Calculated properties

Task: estimate the r²SCAN result for orthorhombic Ca5Bi [Cmmm, no. 65].
Answer: volume 36.1 Å³ per atom

Q: What does r²SCAN give for cubic HfMnZn4 [F-43m, no. 216]?
A: The volume is 14.9 Å³ per atom.